DFT results

Q: What does r2SCAN+rVV10 give for amorphous Al76Hf17Si7 oxynitride with 8% N (remark: a learned potential made the glass; this method failed its lab check; its conductivities tend to be low)?
A: The Allen-Feldman thermal conductivity (100 K) is 0.420 W/(m K), the Allen-Feldman thermal conductivity (150 K) is 0.666 W/(m K), the Allen-Feldman thermal conductivity (200 K) is 0.862 W/(m K), the Allen-Feldman thermal conductivity (250 K) is 1.01 W/(m K), the Allen-Feldman thermal conductivity (400 K) is 1.26 W/(m K) and the Allen-Feldman thermal conductivity (500 K) is 1.34 W/(m K).

Q: What does r2SCAN+rVV10 give for amorphous Ta23.5Y7O69.4 (remark: a learned potential made the glass; this method failed its lab check; its conductivities tend to be low)?
A: The Allen-Feldman thermal conductivity (100 K) is 0.378 W/(m K), the Allen-Feldman thermal conductivity (150 K) is 0.510 W/(m K), the Allen-Feldman thermal conductivity (200 K) is 0.605 W/(m K), the Allen-Feldman thermal conductivity (250 K) is 0.674 W/(m K), the Allen-Feldman thermal conductivity (400 K) is 0.790 W/(m K) and the Allen-Feldman thermal conductivity (500 K) is 0.827 W/(m K).

Q: What does r2SCAN+rVV10 give for amorphous Ti29.9La4.1O66 (remark: a learned potential made the glass; this method failed its lab check; its conductivities tend to be low)?
A: The Allen-Feldman thermal conductivity (600 K) is 1.28 W/(m K).

Q: What does r2SCAN+rVV10 give for amorphous Si20.9Al8.6Mg7.9O62.6 (remark: a learned potential made the glass; this method failed its lab check; its conductivities tend to be low)?
A: The Allen-Feldman thermal conductivity (600 K) is 1.20 W/(m K).